{"formula": "Ba1 Mo4 O16 P2", "sg": "I-42m, #121", "case": "Y atom occupying a Ba lattice site", "xc": "r²SCAN with HSE06 band edges", "remark": "further charges may be stable", "zero-phonon transition energy for hole capture by the q = 0 defect [eV]": 1.64, "Franck-Condon shift d_FC for capture of a hole by a center of charge 0 [eV]": 0.72, "⟨ħω⟩ (h⁺ capture, initial q = 0) [meV]": 87, "lower bound on the HR factor for hole capture at charge 0": 8.3, "classical activation barrier to radiationless hole capture at a centre of charge 0 [eV]": 0.29, "peak photon energy emitted if hole capture by the 0 charge state is radiative [eV]": 0.92}